HSE06 gives Cs<sub>3</sub>NaAg<sub>2</sub>Bi<sub>2</sub> intermetallic in Pm a calculated band gap of 1.2 eV.
r²SCAN gives a-Co<sub>69</sub>Nb<sub>17</sub>Si<sub>14</sub> (remark: a learned potential made the glass) a density of 8.33 g/cm³.